When VS3 (space group Cmcm) is calculated with PBEsol+DMFT (remark: not the ground state), the largest lasting moment of a d shell in the paramagnet is 0.576 μB, the largest instantaneous moment of a d shell is 1.855 μB and the mass enhancement of the quasiparticles is 1.730.
When NbNi3 on top of AlGaSb2(001) is calculated with r2SCAN with HSE06 band edges (remark: this method failed its lab check), the electron barrier is 0.56 eV and the hole barrier is 0.29 eV.
When Ti2Pd3Ag (space group P4mm) is calculated with DFT-r2SCAN, the reflectance (450 nm) is 49 %, the reflectance (550 nm) is 49 %, the reflectance (633 nm) is 48 % and the reflectance (650 nm) is 47 %.
We ran DFT-HSE06 on Cr3Sn4Sb3O20 (space group Cmm2) and found that its theoretical least direct gap is 3.32 eV.
When ZrTi2Sb3 (space group Pmc21) is calculated with DFT-r2SCAN, the shear modulus is 47.7 GPa, the Young's modulus is 121 GPa, the Poisson ratio is 0.27, the density is 6.73 g/cm³, the hydrostatic bulk modulus is 87.9 GPa and the universal anisotropy index is 0.54.
When BaSrYTaO6 (space group I-4) is calculated with DFT-PBEsol, the energy of formation is -3.26 eV/atom.
When MgAuCl3 (space group R-3) is calculated with DFT-HSE06, the theoretical band gap is 3.74 eV.
We ran DFT-r2SCAN on YMg6Ag6 (space group Immm) and found that its plasma frequency is 4.69 eV, its rms Fermi velocity is 6.09 ×10⁵ m/s, its resistivity times mean free path is 14.9 ×10⁻¹⁶ Ω m², its lowest plasma frequency is 4.57 eV, its highest plasma frequency is 4.89 eV and its resistivity times mean free path along best axis is 13.9 ×10⁻¹⁶ Ω m².
When a K3SbSe3(110) slab (space group P213) (outermost layer K, subsurface Se and 2 Se, from the bulk band edges) is calculated with DFT-HSE06, the surface electron affinity is 0.75 eV.
We ran DFT-r2SCAN on Y4CNS2 (space group P-3m1) and found that its permittivity at 633 nm (ε1) is 7.8 and its permittivity at 633 nm (ε2) is 4.5.
When a Ti5Si4(101) (P41212)/AgI(110) (F-43m) junction is calculated with r2SCAN+rVV10, the shortest distance across is 2.54 Å and the interface dipole is -0.0533 eV.
We ran r2SCAN with HSE06 band edges on C on O's site in pseudowollastonite-type BaGeO3 (space group C2/c) (site 8f at 0.11 0.31 0.75, in the growth that favours it most) and found that its formation energy with Fermi level at valence band top (charge -1) is 7.70 eV and its formation energy with Fermi level at valence band top (charge -2) is 12.37 eV.